Computed values

Crystal & Space group & Case & Theory & Remark & Result & measured \\
\hline
La2TiO5(001)/neodymium aluminate (10-14) & - & - & r2SCAN+rVV10 with HSE06 band edges & 4f levels left out & valence offset (film less substrate) 0.35 eV; conduction offset (film less substrate) -0.23 eV & - \\
Sr3CrV2O9 & No. 164 & - & r2SCAN+U & - & interband ε2 (3 eV) 4.6; interband ε2 (5 eV) 3.5 & - \\
NH4ReCl6 & C2/c & - & r2SCAN+rVV10 & - & electrons per atom (filled shells, Cl 3p) 5.3; band centre from the Fermi level (filled shells, Cl 3p) -2.84 eV & - \\
CdxMg1−xS (x = 0.3125)/Zn0.8125Cd0.1875S0.375Se0.625 heterostructure grown on GaAs(001) & - & - & HSE06 + spin-orbit coupling & - & electron barrier from the first layer into the second -0.200 eV; hole barrier from the first layer into the second -0.994 eV; calculated first layer's gap 3.526 eV; calculated second layer's gap 2.332 eV & - \\
Y2RuSn & No. 123 & - & DFT-r2SCAN & - & absorption of a small sphere in water (400 to 700 nm) 14 μm²/μm³; absorption of a small sphere in water (700 to 1350 nm) 5.1 μm²/μm³ & - \\
ScZrPd2 & No. 123 & - & DFT-r2SCAN & - & interband ε2 (0.5 eV) 47; interband ε2 (0.75 eV) 29; interband ε2 (1 eV) 27; interband ε2 (1.25 eV) 22; interband ε2 (1.5 eV) 16; interband ε2 (2 eV) 6.9 & - \\
3R-molybdenum ditelluride & - & - & r2SCAN+rVV10 & - & percent change of axes for 1 percent of volume (a) 0.13; percent change of axes for 1 percent of volume (c) 0.75 & - \\
Bi3O2F5 & No. 62 & - & r2SCAN shifted to the HSE06 gap + spin-orbit coupling & - & refractive index at 589 nm (along a) 2.13; refractive index at 589 nm (along b) 2.10; refractive index at 589 nm (along c) 2.08 & - \\
La2Ir3Pd2B4 & Fmmm & - & DFT-r2SCAN & - & elastic constant (C44) 79.7 GPa; elastic constant (C55) 71.0 GPa; elastic constant (C66) 58.4 GPa & - \\
BaCuSn3 & No. 107 & - & DFT-r2SCAN & - & volume 26.9 Å³/atom & - \\
Rb2ZrW3O12 & No. 5 & - & DFT-r2SCAN & - & volume 16.0 Å³/atom & - \\
Ba3ThN2Br & No. 160 & - & r2SCAN+rVV10 & the magnetic order is undecided & largest atomic moment 0.16 μB; magnetisation 0.06 T; size of the spin polarisation at Fermi level 94 % & - \\
Ti2InO & P63/mmc & - & PBEsol+DMFT & - & largest lasting moment of a d shell in the paramagnet 0.241 μB; largest instantaneous moment of a d shell 1.631 μB; mass enhancement of the quasiparticles 1.306 & - \\
boron subarsenide (01-12) with a CaSnF6(01-12) overlayer & - & - & r2SCAN+rVV10 & - & work of separation 2.96 J/m²; shortest distance across 1.40 Å; interface dipole 0.204 eV & - \\
Li2SnSe3(11-1) surface & No. 9 & Sn-terminated, with Li beneath, from the bulk band edges & r2SCAN+rVV10 & - & surface electron affinity 4.37 eV & - \\
cubic zirconia(110) with a titanium(0001) overlayer & - & - & r2SCAN+rVV10 & this method failed a lab check: work of separation & work of separation 2.90 J/m² & - \\
La3YbO4Se3 & No. 38 & - & DFT-r2SCAN & - & electron mass (along b) 5.8 m_e & - \\
BaYCuTeS2 & No. 63 & - & r2SCAN+rVV10 & elastically unstable & elastic constant (C44) -20.5 GPa; elastic constant (C55) 27.8 GPa; elastic constant (C66) 38.1 GPa & - \\
Ca2HfSe4 & No. 55 & - & r2SCAN+rVV10 & - & quadrupole coupling size (Hf) 1149 MHz; highest NQR line (Hf) 246 MHz & - \\
CuTaTe2 & No. 11 & - & DFT-HSE06 & - & calculated band gap 0.00 eV & - \\
SrPt4Ga2 & No. 136 & - & MACE-MPA-0 (machine-learned potential) & - & elastic constant C44 48.67 GPa; Poisson's ratio (Hill average) 0.347; longitudinal speed of sound in a polycrystal 3.783 km/s; transverse speed of sound in a polycrystal 1.833 km/s; elastic Debye temperature 233.4 K & - \\
Yb4Al6PoO12 & I-43m & - & DFT-r2SCAN & - & formation energy -3.13 eV/atom & - \\
AlB2-type niobium diboride & - & evaluated at temperature T = 300 K & DFT-r2SCAN & metallic, and in good metals electrons carry most of the heat; the lattice part leaves out scattering by electrons, so may be too high & electronic thermal conductivity by Wiedemann Franz at 300 K 74 W/(m K); lattice thermal conductivity (a) 94 W/(m K); lattice thermal conductivity (b) 94 W/(m K); lattice thermal conductivity (c) 62 W/(m K) & thermal conductivity 16.75 W/(m K) (hexagonal, ceramic, 296 K), thermal conductivity 17 W/(m K) (296 K) \\
Sr2LuCrO6 & No. 12 & - & r2SCAN+U & - & electron density of states mass 3.0 m_e; effective density of conduction states at 300 K 1.3e+20 per cm³; distance to the next conduction band of its spin 0.00 eV; distance to the conduction bottom of the other spin 0.96 eV; hole mass 4.1 m_e; hole density of states mass 4.6 m_e & - \\